DFT results

compound  symmetry  theory  remark  result
film of orthorhombic Fe3C(010) on trigonal BaMg2As2(0001)  -  r2SCAN+rVV10  this method failed a lab check: work of separation  work of separation 1.28 J/m²
Pb7V4O8F18  No. 14  DFT (r2SCAN)  -  electron mass (along b) 9.1 m_e; electron mass (at 10° from the normal to the bc plane) 19 m_e; electron mass (at 10° from c) 30 m_e